At the r²SCAN level, CdIrTeO6 (P-31c) shows a unit cell volume of 226.3 Å³ and a number of formula units Z of 2.
According to GGA-PBE, vacancy-ordered double perovskite Cs2SnCl6 has a unit cell volume (36 atoms) of 1229 Å³ and a volume per atom of 34.15 Å³.
According to r²SCAN, Sc3OsZn2 (Cmmm) has a conventional cell volume (Z = 2) of 213.1 Å³.
At the PET-OMAD-S (machine-learned potential) level, Li6H5F (C2/m) shows a cell volume V (Z = 2) of 189.9 Å³.
According to r2SCAN+rVV10, the lanthanum platinum chloride La3PtCl3 (I4_132) has a volume of the unit cell (56 atoms) of 1694 Å³.
According to DFT-LDA, In2SbN (P-4m2) has a unit cell volume of 93.74 Å³, a number of formula units Z of 1 and a volume per atom of 23.43 Å³.
According to r2SCAN+D3(BJ), Mg3Pd6Ag2Au (C2/m) has a unit cell volume of 371.6 Å³ and a number of formula units Z of 2.
At the r²SCAN level, Pb2CoPO6 (Fm-3m) shows a volume of the unit cell of 437.4 Å³ and a number of formula units Z of 4.
According to GGA-PBE, the Ac-Ir compound AcIr (Pm-3m) has a unit cell volume (Z = 1) of 51.22 Å³.
According to r²SCAN, KBa2PO (P4/mmm) has a cell volume (Z = 1) of 140.2 Å³ and a volume per atom of 28.05 Å³.
At the PET-OMat-S (machine-learned potential) level, the Ni-Ga-Al compound Ni2Ga2Al (P-3m1) shows a cell volume (Z = 1) of 69.65 Å³ and a volume per atom of 13.93 Å³.
According to PET-MAD-S 1.6 (machine-learned potential), Ta2Nb3VN6 (P3m1) has a cell volume V of 125.9 Å³ and a number of atoms in the cell of 12.
According to r²SCAN, the lithium calcium nitride LiCaN (P4_2/mmc) has a unit cell volume of 91.80 Å³ and a number of atoms in the cell of 6.
According to MS0, the Hf-Ta-Sn compound Hf2TaSn (Cmcm) has a cell volume V of 318.9 Å³, a number of atoms in the cell of 16 and a volume per atom of 19.93 Å³.
According to HSE, the Ru-Cu-Al compound RuCu3Al4 (P4/mmm) has a cell volume V (Z = 1) of 106.2 Å³ and a volume per atom of 13.27 Å³.
According to DFT-LDA, antiperovskite Sr3NSb (Pm-3m) has a cell volume (Z = 1) of 131.0 Å³ and a volume per atom of 26.20 Å³.